Calculations on InAlN₂ [R3̄m, #166] (sheared by +1.12% between the [11̄00] and [0001] axes) with GGA-PBEsol yield an avg. NN distance r_NN of 2.129 Å, a minimum distance from N to its nearest neighbors of 2.083 Å and a maximum distance from N to its first-shell neighbors of 2.291 Å.

Calculations on HfTi₂NbN₄ [P6̄m2, #187] (at the lattice parameters of HfZr₂NbN₄) with GGA-PBEsol yield an avg. NN distance r_NN of 2.230 Å and a ⟨d⟩ from the Ti site to its 6 NNs of 2.234 Å.

Calculations on the (010) surface plane of K₂PtS₂ [Immm, #71] (film thickness 10.3 Å) with DFT-LDA yield an avg. NN distance r_NN of 2.628 Å, a slab thickness between the outermost nuclei of 9.703 Å and a min. internuclear distance of 2.346 Å.

Calculations on MoP [P-6m2] (+1.5% uniaxial strain along [1-100], other dimensions held) with GGA-PBEsol yield an avg. NN distance r_NN of 2.446 Å, a minimum distance from P to its nearest neighbors of 2.446 Å and a maximum distance from P to its first-shell neighbors of 2.453 Å.

Calculations on hcp elemental magnesium (under biaxial strain of +1.5% in the (0001) plane, other dimensions fixed) with GGA-PBEsol yield an avg. NN distance r_NN of 3.175 Å, a minimum distance from Mg to its nearest neighbors of 3.175 Å and a maximum distance from Mg to its first-shell neighbors of 3.229 Å.

With GGA-PBEsol, we obtain for LiAg [Pm3̄m, #221] (at the lattice parameters of MgAg) an avg. NN distance r_NN of 2.844 Å and a ⟨d⟩ from the Li site to its 8 NNs of 2.844 Å.

With r2SCAN meta-GGA, we obtain for TiSiC₂ [R3m, #160] (at the lattice parameters of GeSiC₂) an avg. NN distance r_NN of 1.731 Å and a ⟨d⟩ from the Ti site to its 3 NNs of 1.963 Å.

With GGA-PBE, we obtain for the (001) surface of CrB-type NbB [Cmcm] (4.8 Å film) an avg. NN distance r_NN of 2.066 Å, a slab thickness between the outermost nuclei of 3.044 Å and a min. internuclear distance of 1.786 Å.

Calculations on L12 MnZn3 [Pm-3m] (on the lattice of VZn3) with GGA-PBE yield an avg. NN distance r_NN of 2.700 Å and a ⟨d⟩ from the Mn site to its 12 NNs of 2.700 Å.

With GGA-PBEsol, we obtain for LiAg₂Ge [Fm3̄m, #225] (at the lattice parameters of LiCu₂Ge) an avg. NN distance r_NN of 2.516 Å and a ⟨d⟩ from the Ag site to its 8 NNs of 2.516 Å.

With GGA-PBEsol, we obtain for MgZnO2 [R3m] (+2.25% uniaxial strain along [11-20], other dimensions held) an avg. NN distance r_NN of 1.980 Å, a minimum distance from Zn to its nearest neighbors of 1.978 Å and a maximum distance from Zn to its first-shell neighbors of 2.000 Å.

With GGA-PBEsol, we obtain for ZrPd₂Si₂ [I4/mmm, #139] (at the lattice parameters of ZrNi₂Si₂) an avg. NN distance r_NN of 2.338 Å and a ⟨d⟩ from the Pd site to its 4 NNs of 2.302 Å.

With PBE+D3(BJ), we obtain for berndtite (stannic sulfide) [P3̄m1, #164] (under biaxial strain of +1.6% in the (0001) plane, other dimensions fixed) an avg. NN distance r_NN of 2.600 Å, a minimum distance from S to its nearest neighbors of 2.600 Å and a maximum distance from S to its first-shell neighbors of 2.600 Å.

With DFT-LDA, we obtain for the (112̄0) surface plane of CdNiO₂ [P3m1, #156] (film thickness 4.9 Å) an avg. NN distance r_NN of 1.887 Å, a slab thickness between the outermost nuclei of 3.454 Å and a min. internuclear distance of 1.786 Å.

Calculations on the (010) surface of Co4SiGe3 [Cm] (9.1 Å film) with GGA-PBEsol yield an avg. NN distance r_NN of 2.302 Å, a slab thickness between the outermost nuclei of 7.479 Å and a min. internuclear distance of 2.233 Å.

With GGA-PBEsol, we obtain for LaAlSi [P-6m2] (on the lattice of SrAlSi) an avg. NN distance r_NN of 2.757 Å and a ⟨d⟩ from the La site to its 12 NNs of 3.375 Å.

Calculations on fcc lanthanum metal (under biaxial strain of +2% in the (001) plane, other dimensions fixed) with GGA-PBEsol yield an avg. NN distance r_NN of 3.648 Å, a minimum distance from La to its nearest neighbors of 3.648 Å and a maximum distance from La to its first-shell neighbors of 3.684 Å.

With r2SCAN meta-GGA, we obtain for the (112̄0) surface plane of NbSiC₂ [R3m, #160] (film thickness 6.4 Å) an avg. NN distance r_NN of 1.886 Å, a slab thickness between the outermost nuclei of 4.847 Å and a min. internuclear distance of 1.794 Å.

With GGA-PBEsol, we obtain for RhPtAgAl3 [P4mm] (on the lattice of RhPtNiAl3) an avg. NN distance r_NN of 2.544 Å and a ⟨d⟩ from the Ag site to its 8 NNs of 2.641 Å.

Calculations on the (110) surface plane of zincblende indium mononitride (film thickness 5.3 Å) with GGA-PBE yield an avg. NN distance r_NN of 2.112 Å, a slab thickness between the outermost nuclei of 3.689 Å and a min. internuclear distance of 2.083 Å.

Calculations on rocksalt lithium iodide (under biaxial strain of +1.5% in the (001) plane, other dimensions fixed) with GGA-PBEsol yield an avg. NN distance r_NN of 2.951 Å, a minimum distance from I to its nearest neighbors of 2.951 Å and a maximum distance from I to its first-shell neighbors of 2.995 Å.

With GGA-PBEsol, we obtain for the (112̄0) surface plane of CoCu [P6̄m2, #187] (film thickness 6.1 Å) an avg. NN distance r_NN of 2.359 Å, a slab thickness between the outermost nuclei of 4.915 Å and a min. internuclear distance of 2.286 Å.

Calculations on beta-carborundum (under uniaxial strain of +4.5% in the [111] direction, other dimensions fixed) with GGA-PBEsol yield an avg. NN distance r_NN of 1.901 Å, a minimum distance from Si to its nearest neighbors of 1.901 Å and a maximum distance from Si to its first-shell neighbors of 1.956 Å.

With r2SCAN meta-GGA, we obtain for the (001) surface plane of alpha-cristobalite germanium oxide [P4₁2₁2, #92] (film thickness 9.0 Å) an avg. NN distance r_NN of 1.718 Å, a slab thickness between the outermost nuclei of 8.200 Å and a min. internuclear distance of 1.628 Å.